Cs₅AuSe₂ (space group Imm2); HSE06 hybrid DFT; unit cell volume (16 atoms): 917.3 Å³
NaFeN (space group P6₃mc); DFT (PBE); unit cell volume: 77.38 Å³; number of formula units Z: 2
TaMoSi₂As₂ (space group P4mm); PET-OMAD-S (machine-learned potential); unit cell volume: 92.60 Å³; number of atoms in the cell: 6
K2SnHfTe4 (space group P2/m); DFT (PBEsol); unit cell volume (Z = 1): 265.7 Å³; volume per atom: 33.22 Å³
InSb₂Se₄Br (space group C2/m); vdW-DF-cx; unit cell volume: 865.6 Å³; number of atoms in the cell: 32
TiNbGe₄ (space group Amm2); DFT (PBE); unit cell volume: 200.1 Å³; number of atoms in the cell: 12
Zr₂Sc₄CoBi₂ (space group Amm2); HSE06 hybrid DFT; unit cell volume: 397.7 Å³; number of atoms in the cell: 18
Zn₃Sn₃As₂P₄ (space group I4̄2d); r²SCAN+rVV10; unit cell volume: 1113 Å³; number of formula units Z: 4
AgCu₂LaBi₂ (space group P3̄m1); DFT (PBEsol); unit cell volume (6 atoms): 131.0 Å³
monoclinic tungsten dioxide; r2SCAN meta-GGA; unit cell volume (Z = 4): 133.4 Å³; volume per atom: 11.12 Å³
IrSeTe (space group Pmn2₁); PET-MAD-S 1.6 (machine-learned potential); unit cell volume (Z = 2): 131.8 Å³
NaCaSbCl₆ (space group P312); BLYP; unit cell volume: 263.8 Å³; number of atoms in the cell: 9
BaAg₂Cl₄ (space group I422); r2SCAN meta-GGA; unit cell volume (14 atoms): 378.0 Å³
Ta2RuNi (space group P4/mmm); r2SCAN meta-GGA; unit cell volume (4 atoms): 59.54 Å³
Nb₂CrMn (space group Fm3̄m); HSE06 hybrid DFT; unit cell volume (16 atoms): 228.3 Å³
TiZr3N4 (space group P4/mmm); PET-OMat-S (machine-learned potential); unit cell volume (8 atoms): 92.90 Å³